First-principles data

With r2SCAN, we obtain for the (110) facet of CdPo (Pnnm) a γ_surf of 0.17 J/m².

Calculations on the (100) facet of FeCoB (Fmmm) with PBEsol yield a γ_surf of 3.29 J/m².

Calculations on the (102) facet of MgIn2SnN4 (I-42m) with r2SCAN yield a γ_surf of 1.70 J/m².

Calculations on the (101) surface of TaSn2 (I4/mcm) (4.3 Å film) with rVV10 (remark: doubtful: it includes the strain energy of another functional's geometry) yield a γ_surf of 1.01 J/m².